Computed values

crystal & space group & case & method & remark & defect formation enthalpy ΔH$_f$ [eV] \\
\hline
PdPtRhSn & Pmmm, #47 & neutral platinum monovacancy, vs. pure elements, 32 atoms/cell & DFT (LDA) & doubtful: it includes the strain energy of another functional's geometry & 1.66 \\
Co$_2$CuNi$_3$ & P-3m1, #164 & neutral copper monovacancy, vs. pure elements, 36 atoms/cell & DFT-PBEsol & - & 1.66 \\